Simulation summary

Crystal	Space group	Case	Method	Remark	Result
Sb2Te2Se on GeS	-	-	r²SCAN+rVV10	-	binding energy per unit area 18.2 meV/Å²; interlayer spacing 3.37 angstrom; interface dipole barrier -0.0500 eV
MgCoRh2N	P4/mmm	-	r²SCAN	-	small-sphere absorption in water over the 400–700 nm range 22 μm²/μm³; small-sphere absorption in water over the 700–1350 nm range 4.2 μm²/μm³
cubic PbK3RbGe3	P-43n, No. 218	temperature: 300	r²SCAN	-	maximum directional lattice thermal conductivity at 300 K from the Boltzmann transport equation with r2SCAN 0.26 W/(m K); isotopically pure average lattice thermal conductivity at 300 K (r2SCAN, BTE) 0.26 W/(m K); four-phonon scattering fraction for heat-carrying modes at 300 K from the Boltzmann transport equation with r2SCAN 8.9 %; phonon mean free path at which the normalized cumulative κ$_{L}$ reaches 0.5 (BTE with r2SCAN, T = 300 K) 20.7 nm; phononic thermal conductivity κ$_{ph}$ parallel to the crystallographic a axis at 300 K from the BTE at the r2SCAN level 0.26 W/(m K); κ$_{L}$ along b at 300 K (r2SCAN, phonon BTE) 0.26 W/(m K)
trigonal Li$_{4}$MgZr$_{3}$N$_{6}$	P3	-	r²SCAN	-	computed band gap 2.25 eV
tetragonal Hf$_{4}$NiIr$_{3}$	I4/mmm	-	r²SCAN	-	interband part of Im ε(ω) at a photon energy of 3 eV 10; interband part of Im ε(ω) at a photon energy of 5 eV 13
hexagonal ScCo$_{4}$In	P6$_{3}$mc	-	r²SCAN	-	mean net atomic charge of Sc from Bader analysis 1.52 e; mean net atomic charge of Co from Bader analysis -0.40 e; mean net atomic charge of In from Bader analysis 0.10 e
tetragonal TlMgPuO$_{6}$	P4$_{2}$nm	-	r²SCAN	-	energy above the hull (EAH) 86 meV/atom; cohesive energy E$_{c}$ 4.67 eV atom⁻¹; volumetric mass density 8.07 g/cm3; formation energy per atom including spin-orbit coupling -2.052 eV atom⁻¹
Bi2Se2S	R-3m	holes	r²SCAN + spin-orbit coupling	The undoped crystal's own electrons and holes change the coefficient by 10 μV/K or more up to 10¹⁸ per cm³ at 300 K, up to 10¹⁹ at 600 K and up to 10²⁰ at 900 K, and the second set's often at heavier doping and lower temperature too. Those values, of which some even have their sign reversed, hang on the gap, and on giving electrons and holes the same relaxation time. r2SCAN usually makes a gap too narrow. HSE06 gives these bands a gap of 0.13 eV	largest ratio of power factor to scattering time at 300 K 17 ×10¹⁰ W/(m K² s); largest ratio of power factor to scattering time at 600 K 38 ×10¹⁰ W/(m K² s)